Computed values

PBEsol + spin-orbit coupling predicts that Ta2N (space group P-31m) has a λe-ph of 0.39, a share of the total EPC constant due to the three lowest-frequency phonon branches of 34 %, a critical temperature for superconductivity of 0.25 K, an anisotropic Tc of 0.29 K, a Tc (McMillan) of 0.27 K and an Allen-Dynes superconducting critical temperature of 0.28 K.
r²SCAN predicts that YAg2 (space group I4/mmm) has a λe-ph of 0.19, a share of the total EPC constant due to the three lowest-frequency phonon branches of 45 %, a critical temperature for superconductivity of 0.00 K, an anisotropic Tc of 0.00 K, a γ (with electron-phonon mass enhancement) of 3.2 mJ/(K² mol of formula units) and a N_↑(EF) + N_↓(EF) of 0.39 per eV per atom.
r²SCAN gives FeB-type YNi a λe-ph of 0.37, a share of the total EPC constant due to the three lowest-frequency phonon branches of 31 %, a critical temperature for superconductivity of 0.12 K, an anisotropic Tc of 0.13 K, a Tc (McMillan) of 0.15 K and an Allen-Dynes superconducting critical temperature of 0.15 K.
PBEsol + spin-orbit coupling predicts that BaLa2Te3 (space group P-3m1) has a λe-ph of 0.28, a share of the total EPC constant due to the three lowest-frequency phonon branches of 21 %, a critical temperature for superconductivity of 0.00 K, an anisotropic Tc of 0.00 K, a γ (with electron-phonon mass enhancement) of 9.3 mJ/(K² mol of formula units) and a N_↑(EF) + N_↓(EF) of 0.51 per eV per atom.
GGA-PBEsol predicts that FeNi4 (space group I4/m) has an electron-phonon coupling strength in the minority spin channel of 0.68 and a λtr (minority spin) of 0.70.
r²SCAN gives LaNiZn (space group P-62m) a λe-ph of 0.92, a share of the total EPC constant due to the three lowest-frequency phonon branches of 24 %, a critical temperature for superconductivity of 5.4 K, an anisotropic Tc of 5.6 K, a Tc (McMillan) of 5.6 K and an Allen-Dynes superconducting critical temperature of 5.9 K.
r²SCAN predicts that Ca2Rh2Al (space group Immm) has a λe-ph of 0.26, a share of the total EPC constant due to the three lowest-frequency phonon branches of 47 %, a critical temperature for superconductivity of 0.00 K, an anisotropic Tc of 0.00 K, a γ (with electron-phonon mass enhancement) of 6.5 mJ/(K² mol of formula units) and a N_↑(EF) + N_↓(EF) of 0.43 per eV per atom.
PBEsol + spin-orbit coupling predicts that LaSn2 (space group Cmmm) has a λe-ph of 0.53, a share of the total EPC constant due to the three lowest-frequency phonon branches of 36 %, a critical temperature for superconductivity of 0.84 K, an anisotropic Tc of 0.90 K, a Tc (McMillan) of 0.98 K and an Allen-Dynes superconducting critical temperature of 1.0 K.